Calculated properties

Formula	Space group	System	Theory	Lowest optical phonon at the zone centre (negative if imaginary) [cm⁻¹]
BaSrPdGa	R3m	at 4 GPa	r2SCAN meta-GGA	58.07